[PET-OMat-S (machine-learned potential)] GeO2 (Pa-3): K0 = 231 GPa [expt.: GeO2 (rutile, P42/mnm): bulk modulus 265 GPa (single crystal, isothermal, K' assumed 4, diamond anvil cell XRD)]